Computed values

OFR2 gives monoclinic Mg2Pd2Al (space group C2/m) a cell volume (Z = 2) of 170.5 Å³.
DFT-r2SCAN gives hexagonal ZrPtGe (space group P-6m2) a cell volume of 121.3 Å³, a number of formula units Z of 2 and a volume per atom of 20.22 Å³.
DFT-r2SCAN gives orthorhombic Sr2Mg3O5 (space group Pmmn) a cell volume of 518.8 Å³ and a number of formula units Z of 4.
r2SCAN+U+rVV10 predicts that Zn2FeOCl5 (space group Pmm2) has a cell volume of 380.3 Å³, a number of atoms in the cell of 18 and a volume per atom of 21.13 Å³.
r2SCAN+rVV10 gives orthorhombic ReHg7P16 (space group Amm2) a cell volume of 1004 Å³, a number of atoms in the cell of 48 and a volume per atom of 20.91 Å³.
DFT-r2SCAN gives tetragonal Ta6W5Sn2 (space group I4/mmm) a cell volume of 477.4 Å³ and a number of formula units Z of 2.
DFT-r2SCAN predicts that monoclinic Ni3V2S6 (space group C2/m) has a cell volume (22 atoms) of 331.5 Å³.
DFT-PBEsol gives tetragonal UPd2Si2 (space group I4/mmm) a cell volume (Z = 2) of 163.9 Å³ and a volume per atom of 16.39 Å³.